Computed values

1. YPd5As (P4/mmm): a learned potential, harmonic, on a structure that the potential relaxed and DFT didn't upper-to-lower edge frequency ratio of the lowest phonon band gap (machine-learning potential, 1 if no gap) 1.05, MLIP zero-point energy E_ZPE 27.9 meV atom⁻¹, vibrational contribution to the entropy at T = 298 K (ML potential) 245.7 J/(mol K)
2. AlGeO₃ (P3̄1m): DFT-r2SCAN constant-volume heat capacity at 50 K 5.5 J/(mol K), constant-volume heat capacity at 100 K 23.0 J/(mol K), constant-volume heat capacity at 200 K 59.5 J/(mol K), constant-volume heat capacity at 298 K 84.0 J/(mol K), constant-volume heat capacity at 600 K 111.5 J/(mol K), constant-volume heat capacity at 1000 K 119.5 J/(mol K)
3. Pt₄PmNa (F4̄3m): DFT-r2SCAN (remark: 4f levels left out) energy above the convex hull 0.0 meV atom⁻¹, DOS at the Fermi level 0.80 per eV per atom, unrenormalized Sommerfeld coefficient γ0 11.34 mJ/(mol K²), calculated density 14.26 g/cm^3, E_form (SOC) -0.894 eV/atom
4. AlZn₆Mn₂ (Fmmm): DFT-r2SCAN energy above the convex hull 28 meV atom⁻¹, E_coh 2.19 eV/atom, DOS at the Fermi level 0.39 per eV per atom, unrenormalized Sommerfeld coefficient γ0 8.37 mJ/(mol K²), calculated density 6.98 g/cm^3
5. Ti6O (P-31c): PBEsol+DMFT Sommerfeld constant 11.977 mJ/(mol K²)
6. Sc6Cu2Au (Immm): DFT-r2SCAN energy above the convex hull 51 meV atom⁻¹, E_coh 4.25 eV/atom, DOS at the Fermi level 0.79 per eV per atom, unrenormalized Sommerfeld coefficient γ0 16.65 mJ/(mol K²), calculated density 5.44 g/cm^3, E_form (SOC) -0.336 eV/atom
7. Zn₉Pt₄Zr₁₁ (Cmmm): DFT-r2SCAN energy above the convex hull 56 meV atom⁻¹, E_coh 4.68 eV/atom, DOS at the Fermi level 0.52 per eV per atom, unrenormalized Sommerfeld coefficient γ0 29.5 mJ/(mol K²), calculated density 8.82 g/cm^3, E_form (SOC) -0.574 eV/atom
8. HgMg₃Se₄ (P4̄3m): DFT-PBEsol lowest ω_opt(Γ) (< 0 if imaginary) 38.51 cm^-1, orientationally averaged electronic relative permittivity εr,∞ 6.133, coefficient of linear expansion at 300 K averaged over the three principal axes 3.761 ppm/K, Grüneisen parameter at 300 K 0.380, Cp at 300 K 186.72 J/(mol K), S(298.15 K) 298.80 J/(mol K)
9. NiPd6Al2 (Fmmm): DFT-r2SCAN energy above the convex hull 10 meV atom⁻¹, E_coh 4.62 eV/atom, DOS at the Fermi level 0.42 per eV per atom, unrenormalized Sommerfeld coefficient γ0 8.91 mJ/(mol K²), calculated density 9.86 g/cm^3
10. SnCaSe₂ (R3̄m): DFT-PBEsol S(298.15 K) 166.12 J/(mol K)
11. Sn₃Zn₂O₈ (C2/m): DFT-r2SCAN S_vib(50 K) 17 J/(mol K), S_vib(100 K) 62 J/(mol K), S_vib(200 K) 161 J/(mol K), S_vib(298 K) 248 J/(mol K), S_vib(600 K) 443 J/(mol K), S_vib(1000 K) 601 J/(mol K)
12. Ni3Sb2Te2 (C2/m): DFT-r2SCAN energy above the convex hull 61 meV atom⁻¹, E_coh 3.58 eV/atom, DOS at the Fermi level 0.55 per eV per atom, unrenormalized Sommerfeld coefficient γ0 9.10 mJ/(mol K²), calculated density 8.14 g/cm^3, E_form (SOC) -0.202 eV/atom
13. Sn₂PbSe₃ (P3̄m1): PET-OMAD-S (machine-learned potential) S(298.15 K) 300.78 J/(mol K)
14. Ag-substituted Pd₃Bi (5 of 24 Pd sites): DFT-r2SCAN ΔV/V on formation from the elements -13.9 %, enthalpy of formation from the elements -0.214 eV/atom, ΔE vs. competing phases 0.013 eV/atom
15. lanthanum chromate(V) (LaCrO4) (I4₁/a): PBEsol+DMFT Sommerfeld constant 34.332 mJ/(mol K²)
16. ZnPdTi₂ (I4/mmm): PBEsol+DMFT Sommerfeld constant 13.204 mJ/(mol K²)
17. FeP₃ (Im3̄): DFT-r2SCAN energy above the convex hull 96 meV atom⁻¹, E_coh 3.99 eV/atom, DOS at the Fermi level 0.17 per eV per atom, unrenormalized Sommerfeld coefficient γ0 1.56 mJ/(mol K²), calculated density 4.19 g/cm^3
18. Pb2HfNbO6 (Fm-3m): PBEsol+DMFT Sommerfeld constant 17.36 mJ/(mol K²)
19. Pt₃La₅ (P6₃/mcm): DFT-r2SCAN energy above the convex hull 33 meV atom⁻¹, E_coh 5.56 eV/atom, DOS at the Fermi level 0.87 per eV per atom, unrenormalized Sommerfeld coefficient γ0 16.40 mJ/(mol K²), calculated density 9.49 g/cm^3, E_form (SOC) -0.955 eV/atom
20. LiZnPtSn (F-43m): PET-OMAD-S (machine-learned potential) lowest ω_opt(Γ) (< 0 if imaginary) 123.5 cm^-1, coefficient of linear expansion at 300 K averaged over the three principal axes 16.46 ppm/K, Grüneisen parameter at 300 K 2.111, Cp at 300 K 95.84 J/(mol K), S(298.15 K) 145.88 J/(mol K)
21. Zn₂SeS (P3m1): DFT-r2SCAN constant-volume heat capacity at 50 K 28.0 J/(mol K), constant-volume heat capacity at 100 K 58.8 J/(mol K), constant-volume heat capacity at 200 K 84.8 J/(mol K), constant-volume heat capacity at 298 K 92.4 J/(mol K), constant-volume heat capacity at 600 K 98.0 J/(mol K), constant-volume heat capacity at 1000 K 99.2 J/(mol K)
22. Hg₃Te₂Br₂ (I2₁3): r2SCAN+rVV10 constant-volume heat capacity at 50 K 114.1 J/(mol K), constant-volume heat capacity at 100 K 151.9 J/(mol K), constant-volume heat capacity at 200 K 168.0 J/(mol K), constant-volume heat capacity at 298 K 171.5 J/(mol K), constant-volume heat capacity at 600 K 173.6 J/(mol K), constant-volume heat capacity at 1000 K 174.3 J/(mol K)
23. IrRhNi2 (I-4m2), (100) surface, 5.4 Å film: PBEsol+DMFT Sommerfeld constant 24.464 mJ/(mol K²)
24. Pd3PtS4 (Fmmm): DFT-r2SCAN coefficient of linear expansion at 300 K averaged over the three principal axes 4.486 ppm/K, Grüneisen parameter at 300 K 0.770, Cp at 300 K 175.44 J/(mol K), S(298.15 K) 223.36 J/(mol K)